First-principles data

## Hg2 Li3 Mg1 (P-3m1)
r²SCAN results
absorption cross section per unit volume of a small sphere in water from 400 to 700 nm: 14 μm²/μm³
absorption cross section per unit volume of a small sphere in water from 700 to 1350 nm: 3.1 μm²/μm³

## Au1 Cs1 Se3 (C2/c), 300 K
r2SCAN+rVV10 results
third- to second-order force ratio F3/F2 in percent at classical thermal displacements: 24
4ph percentage of the scattering rate of heat-carrying modes: 19
percent of lattice heat conduction due to interband phonon tunneling: 19

## Ba1 Cs1 S4 V1 (P2_1/m)
r2SCAN+rVV10 results
mean atoms-in-molecules (AIM) charge on Cs: 0.84 e
mean atoms-in-molecules (AIM) charge on Ba: 1.50 e
mean atoms-in-molecules (AIM) charge on V: 1.60 e
mean atoms-in-molecules (AIM) charge on S: -0.98 e

## rhombohedral MgTiO3(01-12)/monoclinic TaON(100) interface
r2SCAN+rVV10 with HSE06 band edges results
barrier height for holes going from the film to the substrate: -1.72 eV
barrier height for electrons going from the substrate to the film: 0.473 eV

## Cr1 F6 Mg1 (R-3)
r2SCAN+U results
ΔE for F2 release: 2.37 eV per molecule
first-step weight loss due to F2 release: 10 %

## Bi4 Pt3 Rh1 (P2/m)
r²SCAN results
real permittivity ε′ at 633 nm: -14
imaginary part of the dielectric constant at a wavelength of 633 nm: 19

## Ba1 Ga2 Li2 N2 O2 (P4_2/m), temperature: 300
HSE results
c-axis κl at T = 300 K obtained by solving the BTE at the HSE06 level: 8.96 W/(m·K)

## Hf2 S6 Ti1 (C2/m), Nb_Hf
HSE results
(+/0) donor level above the valence band: 0.83 eV
(+/0) donor level below the conduction band: 0.48 eV

## Cu2 Sb2 Se5 (C2/m), 2D form, 2L
r2SCAN+D3(BJ) results
energy of cleavage: 0.39 J/m²

## MnCo3Ni4Al8 (I4/mmm)
r²SCAN results
DOS within ~0.4 eV of EF: 0.381 states/eV per atom
spin polarisation of the electronic states near the Fermi level: -3.02 %
largest local magnetic moment (spin contribution): 3.373 μB

## C2 Ga1 O6 Rb1 (R-3), at the lattice parameters of RbAlC2O6
GGA-PBEsol results
wavenumber of the lowest-lying optical phonon at the Brillouin zone centre (negative if imaginary): 87.26 1/cm
mean clamped-ion dielectric constant: 2.836
polarization-averaged long-wavelength refractive index: 1.684
birefringence Δn (ne − no): -0.217

## Te1 Zr7 (Fm-3m)
GGA-PBEsol results
DOS within ~0.2 eV of EF: 1.101 states/eV per atom

## AgVCl6 (R-3)
r²SCAN results
enthalpy of formation: -1.05 eV atom⁻¹

## Ca1 Mg2 Sc1 (P4/mmm)
r²SCAN results
minimum scandium–magnesium bond distance d_min: 3.14 Å
minimum calcium–magnesium bond distance d_min: 3.42 Å

## C2 S2 Sc3 Zr1 (P3m1)
r²SCAN results
CIE L*: 69
CIELAB red-green coordinate a*: -2
CIELAB b*: 1
C*ab: 2

## Be1 O4 Zn3 (I-42m), Ag_Zn
r2SCAN, against HSE06's band edges results
donor ionisation energy (EC − ED): 2.60 eV
acceptor ionization energy ΔEA from the valence band edge: 1.85 eV
depth ΔE of the deepest defect level from the closer of Ec and Ev: 1.54 eV